Formula, Space group, Case, Functional, Remark, Result
Ge2 La6 Se3 Si1, C2/m, -, r2SCAN+rVV10, -, formation energy -1.63 eV per atom
F1 O3 V2, Imma, -, r2SCAN+U, without LO-TO splitting, highest zone-center phonon frequency 726 cm⁻¹
I1 O6 Pd1 Rb1, P312, -, r2SCAN + spin-orbit coupling, -, valence spin splitting 100 meV; conduction spin splitting 10 meV
Ag3 O4 Sb1, P4̄3n, +1% uniaxial strain parallel to [110], LAK, -, density of states within about 0.4 eV of the Fermi level 0.368 states/eV per atom